DFT results

Task: estimate the r2SCAN+rVV10 result for Cu(110) covered by Bi2Ru2O7(111), lattice match 4.
Answer: work of separation 1.93 J/m² and shortest distance across 1.88 Å

Task: estimate the r2SCAN+rVV10 result for ZnSiN2(100) covered by AlN(10-10).
Answer: work of separation 4.65 J/m², shortest distance across 1.78 Å and interface dipole -0.744 eV

Q: What does r2SCAN+rVV10 give for A15 W(110) covered by ScAl3(110)?
A: The work of separation is 4.16 J/m², the shortest distance across is 2.59 Å and the contact potential is -0.641 eV.

Q: What does r2SCAN+rVV10 give for GeS2(001) covered by YF3(101)?
A: The work of separation is 0.25 J/m², the shortest distance across is 2.72 Å and the interface dipole is 0.16 eV.

Task: estimate the r2SCAN+rVV10 result for Cu3NbSe4(110) covered by La2Si2O7(011).
Answer: work of separation 0.822 J/m², shortest distance across 1.90 Å and interface dipole 0.163 eV

Task: estimate the r2SCAN+rVV10 result for 6H SiC(10-10) covered by Ti(0001) (remark: this method failed a lab check: work of separation).
Answer: work of separation 5.22 J/m²

Q: What does r2SCAN+rVV10 give for Cmcm CaSO4(001) on Fd-3m Si(110), fit 2?
A: The work of separation is 0.241 J/m², the shortest distance across is 1.85 Å and the interface dipole is -0.866 eV.

Task: estimate the r2SCAN+rVV10 result for YNiSb(100) covered by BiOI(001).
Answer: work of separation 0.67 J/m² and shortest distance across 2.66 Å

Task: estimate the r2SCAN+rVV10 result for the MgO(110)/Os(0001) interface (remark: this method failed a lab check: a work of adhesion's change between two substrates).
Answer: work of separation 2.36 J/m², work of adhesion (at most twice the metal's surface energy) 2.36 J/m² and contact angle 111 degrees

Q: What does r2SCAN+rVV10 give for the rutile-structured SiO2(100)/Au(111) interface (remark: this method failed a lab check: a work of adhesion's change between two substrates)?
A: The work of separation is 0.37 J/m², the work of adhesion (at most twice the metal's surface energy) is 0.37 J/m² and the contact angle is 134 degrees.
When Au on SiO2 is measured, the work of adhesion is 0.246 J/m² (1373 K, liquid metal, in high vacuum, sessile drop).

Q: What does r2SCAN+rVV10 give for Pm-3m KZnF3(110) on P42/mnm SnO2(100)?
A: The work of separation is 1.55 J/m², the shortest distance across is 2.00 Å and the interface dipole is -0.847 eV.

Q: What does r2SCAN+rVV10 give for SrNiF6(11-20) covered by Te(10-10)?
A: The work of separation is 0.490 J/m², the shortest distance across is 2.70 Å and the interface dipole is -2.67 eV.